At the r2SCANh level, CoPt15Se16 (Fmmm) shows a magnetic moment of 1.00 μB/formula unit. According to r2SCAN+U, C2MnNaO6 (P-1) has a magnetic moment of 0.00 μB/formula unit. At the DFT-r2SCAN level, Re2Al3Si (P4mm) shows a magnetic moment of 0.64 μB/formula unit. According to r2SCAN+rVV10, Bi3Co (P-3m1) (remark: the magnetic order is undecided) has a magnetic moment of 1.86 μB/formula unit. According to DFT-r2SCAN, LiNaNiP2 (Cmcm) has a magnetic moment of 0.00 μB/formula unit. According to r2SCAN+U, LiFeV(P2O7)2 (P1) has a magnetic moment of 6.00 μB/formula unit. According to optB86b-vdW, ZrICl4 (C2) has a magnetic moment of 0.00 μB/formula unit. At the DFT-r2SCAN level, Cu2O4Ti (I4/mmm) shows a magnetic moment of 0.00 μB/formula unit. According to DFT-r2SCAN, monoclinic double perovskite strontium gadolinium tantalate (remark: the magnetic order is undecided) has a magnetic moment of 7.0 μB/formula unit. At the DFT-r2SCAN level, La3RuSn6 (Cmcm) shows a magnetic moment of 0.00 μB/formula unit. According to DFT-r2SCAN, Ti2FeRu5B2 (P4/mbm) has a magnetic moment of 0.00 μB/formula unit. According to DFT-r2SCAN, BiNbO4 (P3) has a magnetic moment of 0.00 μB/formula unit. At the DFT-r2SCAN level, O15Sr5Ti4Zr (R-3m) shows a magnetic moment of 0.00 μB/formula unit. At the DFT-HSE06 level, LaMnNbO6 (P312) (remark: another spin order may be lower) shows a magnetic moment of 3.00 μB/formula unit. At the DFT-r2SCAN level, Rh2Si (Pnma) shows a magnetic moment of 0.00 μB/formula unit. At the DFT-r2SCAN level, NiSn4Sr (Cmcm) shows a magnetic moment of 0.00 μB/formula unit. At the r2SCAN+D4 level, Bi2Ge3Te6 (R-3m) shows a magnetic moment of 0.00 μB/formula unit. At the DFT-r2SCAN level, Al2Ir3Sc (P-3m1) shows a magnetic moment of 0.00 μB/formula unit. At the DFT-PBEsol level, CoNi2Ru (R-3m) (remark: another spin order may be lower) shows a magnetic moment of 2.48 μB/formula unit. At the r2SCAN+rVV10 level, GeMg4Pd4Sb3 (P-43m) shows a magnetic moment of 0.00 μB/formula unit. At the r2SCANh level, S6Se20Sr27 (R-3m) shows a magnetic moment of 0.00 μB/formula unit. According to DFT-r2SCAN, TiTa2CN2 (P63/mmc) has a magnetic moment of 0.00 μB/formula unit. At the DFT-r2SCAN level, YPS (Pnma) shows a magnetic moment of 0.00 μB/formula unit. According to r2SCAN+U, BaCo3O6 (R-3) has a magnetic moment of 0.00 μB/formula unit. At the DFT-PBE level, ErNi4Au (F-43m) (remark: another spin order may be lower) shows a magnetic moment of 4.03 μB/formula unit. According to r2SCAN+rVV10, galena (PbS) (Fm-3m) has a magnetic moment of 0.00 μB/formula unit. At the DFT-PBE level, Li3NbSe4 (P-43m) shows a magnetic moment of 0.00 μB/formula unit. According to DFT-r2SCAN, Cu2InO4 (R-3m) has a magnetic moment of 0.00 μB/formula unit. According to DFT-HSE06, F6TiY (Fm-3m) (remark: another spin order may be lower) has a magnetic moment of 1.00 μB/formula unit. According to DFT-r2SCAN, NbNiO6Sr2 (I4/m) (remark: the magnetic order is undecided) has a magnetic moment of 0.00 μB/formula unit. At the r2SCAN+U level, Bi2Fe2H2O10Zn (P21/c) shows a magnetic moment of 0.00 μB/formula unit. According to DFT-r2SCAN, half-Heusler MnIrSb (F-43m) (remark: the magnetic order is undecided) has a magnetic moment of 3.45 μB/formula unit.